orthorhombic GeSi3Ti2 (Pmma) by DFT-PBEsol => theoretical band gap 0.00 eV
monoclinic Br6CrSr2 (P21/c) by r2SCAN+U+rVV10 => theoretical band gap 1.41 eV
trigonal Bi4Se7Sn (P-3m1) by hybrid DFT (HSE06) => theoretical band gap 0.73 eV
Ca6InGaO2 (Fm-3m), at 2 GPa by DFT-PBEsol => theoretical band gap 0.00 eV
cubic Ca4F12Rb3 (Im-3) by hybrid DFT (HSE06) => theoretical band gap 0.00 eV
Zn2Mn(AsO4)2 (P-1) by r2SCAN+U => theoretical band gap 1.97 eV
monoclinic Bi2CdO4 (C2/m) by hybrid DFT (HSE06) => theoretical band gap 3.16 eV
monoclinic CdMg5Se6 (C2/m) by hybrid DFT (HSE06) => theoretical band gap 2.06 eV